formula; symmetry; case; experiment; method; remark; result
RbBiF6 (rubidium hexafluorobismuthate); #148; (11-20)-oriented surface, 15.7 Å slab; -; TM; doubtful: it includes the strain energy of another functional's geometry; E_surf 0.16 J/m^2
CuAuAl2O4; #187; -; -; r2SCAN + spin-orbit coupling; The undoped crystal's own electrons and holes change the coefficient by 10 μV/K or more up to 10¹⁸ per cm³ at 900 K, and the second set's often at heavier doping and lower temperature too. Those values hang on the gap, and on giving electrons and holes the same relaxation time. r2SCAN usually makes a gap too narrow. HSE06 gives these bands a gap of 2.11 eV; Seebeck coefficient S (undoped, DOS scattering, 900 K) -565 uV/K
zinc-blende aluminium arsenide; -; oxygen dopant on an arsenic site paired with a carbon dopant on an arsenic site (O(As)–C(As)); -; r²SCAN; -; lowest energy found at a separation of 5.68 Å relative to the nearest-neighbor pair (charge state 0) 0.37 eV
AsTeS3; #14; (021)-oriented surface, outermost layer S, subsurface S and As2S, from the bulk band edges; -; HSE06; -; surface EA 4.93 eV
UPt; #63; +2.4% (001) biaxial strain; unstrained UPt (CrB type, Cmcm): saturation moment per atom 0.113 μB; TM; doubtful: a label or description may not fit the structure that was computed; magnetic moment 0.70 Bohr magnetons per atom
C15H17NO3; P21; -; -; r2SCAN+rVV10; -; theoretical electronic band gap 4.13 eV
KSrSbS4; P21/m; -; -; r2SCAN+rVV10; -; mean atomic volume 28.5 Å^3/atom
Ti2PtNiCu2Al2; #115; -; -; HSE06; -; "elastic constant C33 206.1 GPa; elastic constant C44 109.9 GPa; VRH Poisson's ratio 0.334; v_L (polycrystal) 5.588 km/s; polycrystalline shear wave velocity 2.792 km/s; elastic Debye temperature θ_D 390.4 K"
NbCuNi6; #65; -; -; r²SCAN; -; E_f -0.05 eV atom⁻¹
In4SnSe8; #82; neutral missing indium atom (v(In)); -; r2SCAN+rVV10; -; vacancy-induced change in total magnetic moment 0.81 μB
HfCu6Ga6; #71; -; -; r²SCAN; -; mean atomic volume 13.8 Å^3/atom
Sc6Ir2O; #14; (010)-oriented surface; -; r²SCAN; -; work function φ 2.84 eV
V2FeGe; P21/m; -; -; r²SCAN; -; "worst-axis resistivity scaling figure of merit ρ_0 × λ 23.3 ×10⁻¹⁶ Ω m²; transport spin polarization 15 %"
ScAl2CON; #166; -; -; r²SCAN; -; "elastic shear modulus 135 GPa; Young's modulus 327 GPa; Poisson's ratio ν 0.22; crystal density 3.51 g cm⁻³; bulk modulus of elasticity 191 GPa; universal elastic anisotropy (A_U) 0.08"
Sr3TaO6; #14; -; -; HSE06; -; theoretical minimum vertical gap between the valence and conduction bands 0.35 eV
Pb5SnS3Te3; P3m1; -1.2% uniaxial strain along [0001]; -; GLLB-SC; -; average electron effective mass 0.22 m0
Ag4GaSnSb2; #25; -; -; r²SCAN; -; DOS near E_F (about ±0.4 eV) 0.306 states/eV per atom
MgFeO4; #30; constrained to the MgRuO4 lattice; -; HSE06; doubtful: it relaxed to a cell whose proportions differ from the given one's by over 8%; magnetic moment 0.33 Bohr magnetons per atom
Ca2NiCoSi4O12; #5; -; -; HSE06; -; "maximum magnitude of the atomic-sphere moment μ(Co) 2.64 μB; maximum magnitude of the atomic-sphere moment μ(Ni) 1.74 μB"
Ba3Al2P4; #62; (011)-oriented surface, outermost layer Ba, subsurface AlP, from the bulk band edges; -; HSE06; -; surface ionization potential 3.97 eV
Ca2Pt3Sb; #166; -; -; r²SCAN; -; worst-axis resistivity scaling figure of merit ρ_0 × λ 20.5 ×10⁻¹⁶ Ω m²
NbS4; #15; nitrogen dopant on a sulfur site (N(S)), 8f (0.23, 0.31, 0.76); -; r2SCAN+rVV10 with HSE06 band edges; -; "ZPL energy for hole capture by the -1 charge state 0.93 eV; reorganisation energy λ for hole capture by a centre of charge -1 0.21 eV; average vibrational quantum for hole capture by a center of charge -1 40 meV; ΔE_b (classical, nonradiative hole capture, q = -1) 0.62 eV; peak emission energy E_em for hole capture at charge -1 (if radiative) 0.72 eV; emission FWHM at 300 K for hole capture in charge state -1 0.27 eV"
CuHg2AlSe4; #82; -; -; ωB97X; -; theoretical electronic band gap 4.98 eV
TiSnO4; #65; -; -; derived from HSE06, and from the study of doping limits (r2SCAN, against HSE06's band edges); -; separation of the n-type and p-type Fermi-level pinning energies 2.62 eV